Computed values

1. Cu2CaS2 in P-3m1, #164: r2SCAN static dielectric constant 12
2. WLi4O5 in P-1, #2, S(O), site 2i at 0.17 0.81 0.57: r2SCAN with HSE06 band edges (remark: further charges may be stable) zero phonon line (electron capture at charge +1) 3.39 eV, relaxation energy (electron capture at charge +1) 1.08 eV, mean phonon energy (electron capture at charge +1) 62 meV, lower bound on the Huang Rhys factor (electron capture at charge +1) 17.4, classical barrier to nonradiative capture (electron capture at charge +1) 1.23 eV, emission peak if radiative (electron capture at charge +1) 2.31 eV
3. ZnMg2Te3 in Cc, #9: derived from AMSET without the carriers' screening of phonons (r2SCAN's bands fitted to HSE06's, with spin-orbit coupling), and from the phonons' Boltzmann equation (r2SCAN) peak figure of merit with holes at 900 K for the lattice scaled from 300 K 0.297
4. Cs4Ni3F10 in Cmce: r2SCAN+U elastic constant (C11) 67.9 GPa, elastic constant (C12) 27.0 GPa, elastic constant (C13) 26.0 GPa, elastic constant (C22) 64.2 GPa, elastic constant (C23) 26.9 GPa, elastic constant (C33) 64.7 GPa
5. Cu2Ti in Cmcm, #63: optPBE-vdW density of states within about 0.4 eV of the Fermi level 0.661 states/eV per atom
6. W3Se4S2 in P-6m2, #187, S(W), site 2h at 1/3 2/3 0.32: r2SCAN+rVV10 with HSE06 band edges (remark: further charges may be stable; The perfect crystal gains by a distortion that a defect or a carrier set off in another calculation, so it is probably unstable at 0 K, and these numbers are for the undistorted form) emission width at 300 K (electron capture at charge +1) 0.16 eV
7. NbYN2 in P63/mmc, #194: HSE06 computed least direct gap 0.76 eV, computed band gap with spin-orbit coupling 0.35 eV
8. PdBaTeO6 in P312, #149, at 300 K: r2SCAN lattice thermal conductivity within one 100 nm grain (a) 7.5 W/(m K), lattice thermal conductivity within one 100 nm grain (b) 7.5 W/(m K), lattice thermal conductivity within one 100 nm grain (c) 2.9 W/(m K)
9. YSn2 in Cmcm, (001) surface, ending in YSn2 over YSn2: r2SCAN tensile surface stress averaged over directions 1.4 N/m
10. VNa6I8 in Fm-3m, #225: r2SCAN+U+rVV10 mean field temperature 0.67 K, Curie Weiss temperature -2.0 K, magnon bandwidth 0.23 meV
11. CdMnSe2 in R-3m, #166: optPBE-vdW magnetic moment 0.7 μB per atom
12. SrAg2SnSeS3 in P1: r2SCAN+rVV10 electron density of states mass 0.30 m_e, effective density of conduction states at 300 K 4.1e+18 per cm³, distance to the next conduction band 1.35 eV, hole mass 0.42 m_e, hole density of states mass 0.46 m_e, effective density of valence states at 300 K 7.9e+18 per cm³
13. Pnma Co2Si(100) on I4/mmm Bi2O2Se(112): r2SCAN+rVV10 shortest distance across 1.88 Å
14. SmCsO2 in P63/mmc, #194, holes: r2SCAN+SOC highest power factor over relaxation time (300 K) 24 ×10¹⁰ W/(m K² s), highest power factor over relaxation time (600 K) 31 ×10¹⁰ W/(m K² s), highest power factor over relaxation time (900 K) 33 ×10¹⁰ W/(m K² s)
15. Ta2Ca2O7 in C2/m, #12, F(O), site 8j at 0.23 0.16 0.21: HSE06 transition level above valence band (+1/0) 5.00 eV, transition level below conduction band (+1/0) 1.24 eV, transition level above valence band (0/-1) 5.55 eV, transition level below conduction band (0/-1) 0.70 eV
16. K3Sb in P63/mmc: HSE06 computed least direct gap 0.98 eV, computed band gap with spin-orbit coupling 0.85 eV, computed least direct gap with spin-orbit coupling 0.85 eV; vs measured: band gap = 1.1 eV (hexagonal, Na3As type, n-type), band gap = 1.1 eV (hexagonal, n-type photocathode)
17. CoBa2B6O12 in R-3, #148, neutral Vac(O), site 18f at 0.05 0.21 0.41, O-rich: r2SCAN+U change of net moment 0.0 μB
18. YPO4 in P21/c, #14: HSE06 electronic permittivity 3.15, refractive index 1.78, birefringence 0.054, reflectance below the gap 0.078, electronic polarisability 6.79 Å³ per formula unit; vs measured: YPO4 (I41/amd): refractive index = 1.72; YPO4 (xenotime, I41/amd): size of the birefringence = 0.095 (at 589 nm)
19. VTlCsS3 in P-1, #2: r2SCAN+rVV10 band centre from the valence band top (filled shells, V 3d) -2.66 eV, electrons per atom (filled shells, S 3p) 4.7, band centre from the valence band top (filled shells, S 3p) -2.93 eV
20. ZrSi2 in Cmcm, #63, dilute Fe dopant: PBEsol heat of solution of Fe 1.01 eV, heat of solution of Fe at saturation 2.33 eV, change of volume by one atom of Fe -8.6 Å³
21. BPS4 in I222: G0W0+BSE binding energy of the lowest direct exciton 0.758 eV, refractive index at 589 nm with excitons 2.233
22. Ir4WV3 in Cmmm, #65: r2SCAN reflectance (450 nm) 63 %, reflectance (550 nm) 61 %, reflectance (633 nm) 59 %, reflectance (650 nm) 58 %
23. chalcopyrite AgGaS2 in I-42d, +2% uniaxial strain along [100]: WC energy relative to the unstrained cell 1.092 meV/atom, uniaxial stress, positive in tension 0.802 GPa
24. InCoCuO4 in P-1, #2: r2SCAN+U volume 11 Å³ per atom
25. amorphous GeO2, Rh on Ge's site, mean over sites, Fermi level at the valence band's top, against fcc Rh and Ge: r2SCAN (remark: the same calculation in HSE06 failed its lab check; a learned potential made the glass) formation energy (charge +1) 4.13 eV, formation energy (charge 0) 5.12 eV, formation energy (charge -1) 7.77 eV, formation energy (charge -2) 11.94 eV
26. Ba2La3Si3O12F in P63/m: r2SCAN electron Frohlich coupling 14.5, hole Frohlich coupling 7.90, mean longitudinal polar phonon 54 meV
27. Tm3CuSiS7 in P63: r2SCAN volume 19 Å³ per atom
28. PdLuLiGe in F-43m, #216: r2SCAN volume 16 Å³ per atom
29. Al2SrS4 in I422, #97: PBEsol+D3(BJ) lowest optical phonon at the zone centre (negative if imaginary) 53.66 cm⁻¹
30. IrY3O7 in Cmcm, #63: r2SCAN magnetic moment 0.0 μB per atom
31. KTlUO4 in I4mm: r2SCAN+SOC valence spin splitting 54 meV, valence spin splitting coefficient α 0.33 eV Å, conduction spin splitting 31 meV, conduction spin splitting coefficient α 0.18 eV Å
32. Mo3Ba2O10 in C2/m, #12, at 300 K: r2SCAN+U frequency below which heat is carried in 100 nm grains (50%) 61 cm-1, frequency below which heat is carried in 100 nm grains (90%) 314 cm-1